Computed values

Cd2Au2La in I4/mmm, no. 139 by SOGGA -> volume of the conventional unit cell (Z = 2) 224.5 Å³
LiAgCl2 in Pmn21 by DFT (PBE) -> unit cell volume 193.2 Å³, number of atoms in the cell 8
TaOBr2I in C2/m, no. 12 by r2SCAN+D3(BJ) -> unit-cell volume (20 atoms) 561.6 Å³
C15 HfV2 in Fd-3m by DFT-LDA -> volume of the conventional unit cell (Z = 8) 362.9 Å³
Cu3RuNb2 in P6_3/mmc, no. 194 by r2SCAN meta-GGA -> cell volume 168.1 Å³, number of atoms in the cell 12, volume per atom 14.01 Å³
Al2ZnSiN4 in Pc, no. 7 by r2SCAN meta-GGA -> volume of the unit cell 165.4 Å³, number of atoms in the cell 16
CuBa4O5 in Cmcm, no. 63 by r2SCAN meta-GGA -> unit cell volume 774.8 Å³, number of atoms in the cell 40
Al5P3O3 in Pmm2, no. 25 by DFT (PBEsol) -> unit cell volume (11 atoms) 196.3 Å³, volume per atom 17.85 Å³
LaRh3Bi in Imma by r2SCAN meta-GGA -> volume of the unit cell (Z = 4) 400.8 Å³
MoTaSe3Te in P3m1, no. 156 by vdW-DF-cx -> volume of the conventional unit cell 133.2 Å³, number of formula units Z 1
OsCrSr3O7 in I4mm, no. 107 by r2SCAN meta-GGA -> conventional cell volume (24 atoms) 309.1 Å³
Zr3Mg in Pm-3m, no. 221 by r2SCAN meta-GGA -> unit cell volume 89.86 Å³, number of formula units Z 1, volume per atom 22.46 Å³
Sn2MoTiS8 in P2/m, no. 10 by r2SCAN+D3(BJ) -> unit cell volume (12 atoms) 252.2 Å³
Mn2NiTe2 in Ibam, no. 72 by r2SCAN+rVV10 -> unit-cell volume (Z = 4) 400.0 Å³
BaSrLa2Pt8 in Immm by BEEF-vdW -> volume of the conventional unit cell 595.2 Å³, number of atoms in the cell 24, volume per atom 24.80 Å³
Sn4Fe in P4/mmm, no. 123 by r2SCAN meta-GGA -> unit cell volume (Z = 1) 120.9 Å³